Formula  Space group  Functional  Result
Sr3Ag2Sn7  P2/m  r²SCAN  principal EFG component V_zz at the Ag site -1.87 ×10²¹ V/m²; EFG asymmetry parameter η at the Ag site 0.04
Ag2PbO2  C2/c  r²SCAN  principal EFG component V_zz at the Pb site -32.7 ×10²¹ V/m²; EFG asymmetry parameter η at the Pb site 0.59; principal EFG component V_zz at the O site -3.83 ×10²¹ V/m²; EFG asymmetry parameter η at the O site 0.64; magnitude of C_Q(O) 2.37 MHz; O NQR frequency ν_NQR (highest line) 0.666 MHz
Tl5AgI6  C2/m  r2SCAN+rVV10  principal EFG component V_zz at the Ag site 3.93 ×10²¹ V/m²; EFG asymmetry parameter η at the Ag site 0.05
FeAl2S4  I-42m  r²SCAN  principal EFG component V_zz at the S site -6.80 ×10²¹ V/m²; EFG asymmetry parameter η at the S site 0.52; magnitude of C_Q(S) 11.4 MHz; S NQR frequency ν_NQR (highest line) 5.96 MHz